First-principles data

We ran r2SCAN with HSE06 band edges on Cl replacing O in CaFe2O4-type CaCo$_{2}$O$_{4}$ (growth environment most conducive to this defect, lattice site 4c (0.3, 0.25, 0.85)) (remark: further charges may be stable) and found that its defect formation energy E^f for a mid-gap Fermi level is 3.06 eV. When Hf replacing La (next to 2 As, 1 P and 3 Se) in rhombohedral As$_{3}$La$_{8}$PSe$_{4}$ (R$\bar{3}$m) (1 out of 16) is calculated with HSE06, the electronic density of states near the Fermi level (within about 0.4 eV) is 0.351 states/eV per atom. We ran r2SCAN+rVV10 on ZnSnAs$_{2}$(100) covered by PbS(100) and found that its ideal work of separation (W$_{sep}$) is 0.768 J/m^2, its closest atomic contact across the interface is 2.49 Å and its interfacial dipole shift is -0.810 eV. We ran HSE06 on orthorhombic FeLi$_{2}$O$_{12}$P$_{4}$ (Pnma) and found that its average volume per atom is 11.9 A^3/atom. When O on Sb's site in In3AlSb4 (I-42m) (in the growth that favours it most) is calculated with r2SCAN+rVV10 with HSE06 band edges, the defect formation energy E^f for a mid-gap Fermi level is 3.75 eV. When rhombohedral Ga$_{4}$HgSb$_{4}$Te (R3m) (uniaxially strained by -1% along [11$\bar{2}$0]) is calculated with PBEsol, the minimum optical phonon frequency ω$_{min}$ at the Γ point (imaginary modes negative) is 20.56 cm-1. We ran r2SCAN on cubic Au$_{6}$Ca$_{2}$Si (Fm$\bar{3}$m) and found that its ε$_{1}$ at 633 nm is -10 and its dielectric loss factor ε″ at 633 nm wavelength is 15. We ran r2SCAN on MgRuF6 (P-31c) and found that its average net Bader charge per Mg atom is 1.81 e, its average net Bader charge per Ru atom is 2.26 e and its average net Bader charge per F atom is -0.68 e. We ran r2SCAN+rVV10 with HSE06 band edges on the cubic SrZrO$_{3}$(100)/HfSe$_{3}$(001) heterojunction and found that its VBM of SrZrO$_{3}$ relative to HfSe$_{3}$ is -0.500 eV and its CBM of SrZrO$_{3}$ relative to HfSe$_{3}$ is 3.52 eV. We ran r2SCAN on Cu2CdMnS4 (I-42m) and found that its CIE 1976 lightness is 43, its CIELAB a* (+ red, − green) is -4, its b* value is -21 and its C*$_{ab}$ is 22. We ran r2SCAN on tetragonal IrNi$_{2}$Ti (P4/mmm) and found that its CIE 1976 lightness is 86, its CIELAB a* (+ red, − green) is -1, its b* value is 0.00 and its C*$_{ab}$ is 1. We ran r2SCAN+rVV10 shifted to the HSE06 gap on orthorhombic BrCsI$_{2}$ (Pnma) and found that its direct absorption edge (α = 1 μm⁻¹) is 2.87 eV, its calculated blueshift of the absorption onset from the bandgap is 0.05 eV, its direct absorption edge (α = 10 μm⁻¹) is 2.92 eV, its optical absorption coefficient for vertical transitions at a wavelength of 589 nm is 0.00 per μm and its ideal solar cell efficiency η (thickness L = 0.5 μm, direct absorption) is 6.0 %.